Simulation summary

Li$_{2}$UO$_{3}$ (space group Cmmm, orthorhombic); HSE06; max. abs. magnetic moment per U atom (within atomic spheres): 1.66 μB